Computed values

Calculations on Mg1 P2 Rh2 (I4/mmm, tetragonal) with r2SCAN yield a volume of 14.8 Å³/atom.
Calculations on AlSiS (R-3m) with r2SCAN+rVV10 yield a volume of 21.4 Å³/atom.
Calculations on Sc$_{2}$CH$_{2}$ (P$\bar{3}$m1, trigonal) (ε$_{biax}$ = +0.5% in the (0001) plane) with PBEsol yield a volume of 10.6 Å³/atom.
Calculations on C7 S8 Ti2 V2 (P3, trigonal) with r2SCAN yield a volume of 15.8 Å³/atom.